a-Se0.34Te0.29Ge0.27Sb0.1; r2SCAN+rVV10 (remark: a learned potential made the glass); mass density: 4.996 g/cm³; elastic modulus: 19.062 GPa; CN_avg: 2.673; mean bond length: 2.574 Å; formation energy: -0.079 eV atom⁻¹
NaCu6Se4 in R-3m; r²SCAN; ρ: 6.16 g/cm³
Co2Zr2TaN5 in C2/m; r²SCAN; ρ: 8.29 g/cm³; atomisation energy per atom: 6.36 eV atom⁻¹
NaPd3Se4 in Pm-3n; r²SCAN; ρ: 6.49 g/cm³; formation energy ΔE_cp relative to the most competing phases: 112 meV/atom; atomisation energy per atom: 3.38 eV atom⁻¹; DOS at the Fermi level: 0.57 per eV per atom